Calculated properties

r2SCAN meta-GGA gives AlSc<sub>2</sub>YO (space group P4/mmm, no. 123) a number of 2p electrons per oxygen atom in filled states of 4.9 and a band center ε_2p − E<sub>F</sub> of occupied O states of -6.89 eV.